Sc2Zn6Ge3 (P-62m) by DFT-r2SCAN => conventional cell volume (Z = 1) 184.8 Å³, volume per atom 16.80 Å³
orthorhombic VPSe (Immm) by DFT-r2SCAN => conventional cell volume 186.0 Å³, number of atoms in the cell 12
Ca2Au (Cmce) by DFT-PBEsol => unit cell volume (12 atoms) 392.0 Å³
hexagonal Sc3Nb2Sn3B (P6_3/mcm) by DFT-r2SCAN => unit-cell volume 348.3 Å³, number of formula units Z 2, volume per atom 19.35 Å³
tetragonal Zr2MoAg (P4/mmm) by DFT-r2SCAN => unit cell volume (Z = 1) 77.75 Å³
rhombohedral Fe6Si (R-3m) by DFT-PBEsol => conventional cell volume (hexagonal axes) 225.5 Å³, number of formula units Z 3, volume per atom 10.74 Å³
rhombohedral Cs3Ac3PuS8 (R-3m) by r2SCAN+rVV10 => unit cell volume (hexagonal axes, 45 atoms) 1602 Å³, volume per atom 35.60 Å³
trigonal In2Al2PAs3 (P3m1) by vdW-DF-C09 => unit cell volume 202.6 Å³, number of formula units Z 1, volume per atom 25.33 Å³
In2Sn3S7 (P21/m) by r2SCAN+rVV10 => volume of the unit cell (24 atoms) 542.4 Å³
tetragonal Zr4ZnGa10Al (P4mm) by DFT-PBEsol => cell volume V 266.7 Å³, number of formula units Z 1
orthorhombic Sr2AgMg (Amm2) by DFT-r2SCAN => unit-cell volume 284.3 Å³, number of atoms in the cell 8, volume per atom 35.54 Å³
tetragonal HgSnAs2 (I-42d) by DFT-HSE06 => unit cell volume (Z = 4) 455.1 Å³
tetragonal CdPbAs2 (P-4m2) by DFT-PBEsol => unit cell volume 117.4 Å³, number of atoms in the cell 4
orthorhombic Na2Mn2F7 (Imm2) by PBE+U => cell volume (44 atoms) 613.8 Å³
trigonal NbZrSTe3 (P3m1) by r2SCAN+rVV10 => cell volume V 160.4 Å³, number of formula units Z 1
Zn6SeSTe4 (C2) by DFT-PBEsol => unit-cell volume (Z = 2) 609.9 Å³, volume per atom 25.41 Å³
cubic Zr2Rh6B (Fm-3m) by DFT (LDA) => unit-cell volume 496.7 Å³, number of atoms in the cell 36
tetragonal Mg2SSe (P-4m2) by DFT (LDA) => unit cell volume 94.00 Å³, number of formula units Z 1
tetragonal RbIn4BrCl4 (P4) by r2SCAN+rVV10 => unit cell volume (Z = 1) 288.7 Å³
monoclinic Sc6As2PTe3 (C2/m) by DFT-r2SCAN => volume of the unit cell (24 atoms) 542.4 Å³
triclinic Al7V24BO72 (P-1) by DFT-r2SCAN => unit cell volume 1502 Å³, number of formula units Z 1, volume per atom 14.44 Å³
orthorhombic RbLuCdTe3 (Cmcm) by r2SCAN+rVV10 => volume of the unit cell (Z = 4) 823.7 Å³
2H-TaSe2 (P6_3/mmc) by optB88-vdW => volume of the conventional unit cell 136.9 Å³, number of atoms in the cell 6
V4Mo2In3C3 (C2/c) by DFT-r2SCAN => unit cell volume (48 atoms) 658.6 Å³, volume per atom 13.72 Å³